ZrNpSrO6 in P-31c, trigonal was studied in r2SCAN, where its unit cell volume equals 282.8 Å³ and its number of atoms in the cell equals 18.

W4NbTa3 in P4/mmm, tetragonal was studied in r2SCAN, where its conventional cell volume equals 134.3 Å³ and its number of formula units Z equals 1.

Within PET-OMAD-S (machine-learned potential), NbTaN in Cm, monoclinic is found to have a cell volume of 236.8 Å³ and a number of formula units Z of 6.

Within r2SCAN+rVV10, Cu2ThSe3 in C2/m is found to have a volume of the conventional unit cell of 504.2 Å³ and a number of atoms in the cell of 24.

Within r2SCAN+rVV10, PdNiK4C4 in P-3m1, trigonal is found to have a conventional cell volume of 226.0 Å³ and a number of atoms in the cell of 10.

Within HSE06, AlBSb2 in I-42d is found to have a unit cell volume (32 atoms) of 787.9 Å³.

Within vdW-DF-C09, cubic perovskite barium ruthenate in Pm-3m, cubic (remark: doubtful) is found to have a conventional cell volume of 63.66 Å³ and a number of formula units Z of 1.

Within r2SCAN+rVV10, CrMg5As4 in P-3m1, trigonal is found to have a cell volume (70 atoms) of 1436 Å³ and a volume per atom of 20.52 Å³.

Within r2SCAN, Al5Ga2As5Sb2 in R3m, rhombohedral is found to have a cell volume V (hexagonal axes) of 1030 Å³ and a number of atoms in the cell of 42.

Within PBEsol, Ta2HfN in P4/nmm, tetragonal is found to have a conventional cell volume of 118.6 Å³ and a number of atoms in the cell of 8.

Within PBE+D3(BJ), ordered HfSe0.5Te1.5 in P3m1, trigonal is found to have a cell volume V (6 atoms) of 167.2 Å³.

Within r2SCAN, InIrGe in P4/nmm, tetragonal is found to have a unit-cell volume (Z = 2) of 114.8 Å³ and a volume per atom of 19.14 Å³.

SnMg4P4 in P-43m, cubic was studied in r2SCAN, where its unit-cell volume (9 atoms) equals 207.9 Å³.

NiPtTe2 in R3m, rhombohedral was studied in LDA, where its volume of the conventional unit cell (hexagonal axes) equals 244.7 Å³, its number of formula units Z equals 3 and its volume per atom equals 20.39 Å³.

Within PBE, WNb in Cmmm, orthorhombic is found to have a unit cell volume (4 atoms) of 67.72 Å³.

Within PBE, potassium tetraselenoantimonate in I-43m, cubic is found to have a unit-cell volume (16 atoms) of 542.4 Å³.

Within r2SCAN, Ga3NPSb in P3m1, trigonal is found to have a volume of the conventional unit cell (6 atoms) of 118.6 Å³.

ZnTi3 in P63/mmc, hexagonal was studied in PBEsol, where its cell volume (Z = 2) equals 125.2 Å³.

In2MoO6 in P321 was studied in r2SCAN, where its volume of the conventional unit cell equals 329.7 Å³, its number of formula units Z equals 3 and its volume per atom equals 12.21 Å³.

CePbTl2Se4 in P2/m, monoclinic was studied in r2SCAN+rVV10, where its unit cell volume (Z = 1) equals 240.7 Å³ and its volume per atom equals 30.09 Å³.

Within r2SCAN, BeKSbF6 in P21, monoclinic is found to have a cell volume V (18 atoms) of 315.0 Å³.

Ti3WSi4 in Pmm2, orthorhombic was studied in PBEsol, where its unit cell volume (8 atoms) equals 116.2 Å³ and its volume per atom equals 14.53 Å³.

Within CHGNet 0.3.0+D3(BJ) (machine-learned potential), monoclinic AlGaO3 is found to have a volume of the conventional unit cell (Z = 4) of 204.0 Å³.

In in R-3m was studied in r2SCAN+D3(BJ), where its cell volume V (hexagonal axes, 3 atoms) equals 78.75 Å³.

Within PBEsol, Al2GaPAs2 in I-4m2, tetragonal is found to have a cell volume V (12 atoms) of 264.0 Å³.

AlIn2P3 in C2/m, monoclinic was studied in r2SCAN+rVV10, where its cell volume equals 234.0 Å³ and its number of atoms in the cell equals 12.

Within rev-vdW-DF2, wurtzite cadmium(II) oxide is found to have a cell volume (Z = 2) of 67.64 Å³.

MoW2Te2Se2S2 in P3m1, trigonal was studied in r2SCAN+rVV10, where its cell volume V equals 197.0 Å³ and its number of formula units Z equals 1.

InSiTe3 in R-3, rhombohedral was studied in HSE06+D3, where its unit cell volume (hexagonal axes) equals 868.2 Å³ and its number of formula units Z equals 6.

Within r2SCAN, beta-Sn-type indium(III) antimonide is found to have a volume of the unit cell (Z = 2) of 109.9 Å³.

NbBO4 in I41/amd, tetragonal was studied in r2SCANh, where its conventional cell volume (24 atoms) equals 211.0 Å³ and its volume per atom equals 8.790 Å³.

Within PBEsol, Li2Mg2SbBi in P4mm, tetragonal is found to have a volume of the unit cell of 145.2 Å³, a number of atoms in the cell of 6 and a volume per atom of 24.20 Å³.